Calculated properties

| Crystal | Space group | System | Method | Remark | Result |
|---|---|---|---|---|---|
| Ag2HgGeTeS3 | Cm | holes | r²SCAN with spin–orbit coupling | The undoped crystal's own electrons and holes change the coefficient by 10 μV/K or more up to 10¹⁸ per cm³ at 300 K, up to 10¹⁹ at 600 K and up to 10²⁰ at 900 K, and the second set's often at heavier doping and lower temperature too. Those values, of which some even have their sign reversed, hang on the gap, and on giving electrons and holes the same relaxation time. r2SCAN usually makes a gap too narrow. HSE06 gives these bands a gap of 0.80 eV | Seebeck coefficient at 600 K (doping 1e+18 per cm³) -86 μV/K; Seebeck coefficient at 600 K (doping 1e+19 per cm³) 318 μV/K; Seebeck coefficient at 600 K (doping 1e+20 per cm³) 274 μV/K; Seebeck coefficient at 600 K (doping 1e+21 per cm³) 97 μV/K |
| LiNbIrAl | F-43m | - | DFT (r2SCAN) | - | bulk modulus 181 GPa |
| scheelite-type zirconium germanate | - | +1.5% biaxial (001) strain at constant perpendicular cell length | DFT (r2SCAN) | - | lowest optical phonon at the zone centre (negative if imaginary) 168.4 cm⁻¹ |
| SnGe2Si(110) slab | I-42d | outermost layer Ge, subsurface SnSi | DFT (r2SCAN) | - | tensile surface stress averaged over directions 0.6 N/m |